Calculated properties

Within r2SCAN, Zr2Mo3Cr (R-3m) is found to have an energy above the convex hull of 35 meV atom⁻¹, a cohesive energy of 5.36 eV/atom, a DOS at EF of 0.56 per eV per atom, a Sommerfeld constant without mass enhancement of 7.92 mJ/(mol K²) and a volumetric mass density of 8.16 g/cc.
Within r2SCAN, Ti2Se (C2/m) is found to have an energy above the convex hull of 31 meV atom⁻¹, a cohesive energy of 4.86 eV/atom, a DOS at EF of 0.59 per eV per atom, a Sommerfeld constant without mass enhancement of 4.14 mJ/(mol K²) and a volumetric mass density of 5.28 g/cc.
NaSmTe2 (#166) was studied in r2SCAN+rVV10, where its constant-volume heat capacity at 50 K equals 50.8 J/(mol K), its constant-volume heat capacity at 100 K equals 82.0 J/(mol K), its constant-volume heat capacity at 200 K equals 94.8 J/(mol K), its constant-volume heat capacity at 298 K equals 97.6 J/(mol K), its constant-volume heat capacity at 600 K equals 99.2 J/(mol K) and its constant-volume heat capacity at 1000 K equals 99.6 J/(mol K).
BaCuFeF7 (Cc) was studied in r2SCAN+U, where its constant-volume heat capacity at 50 K equals 49 J/(mol K), its constant-volume heat capacity at 100 K equals 114 J/(mol K), its constant-volume heat capacity at 200 K equals 186 J/(mol K), its constant-volume heat capacity at 298 K equals 215 J/(mol K), its constant-volume heat capacity at 600 K equals 240 J/(mol K) and its constant-volume heat capacity at 1000 K equals 246 J/(mol K).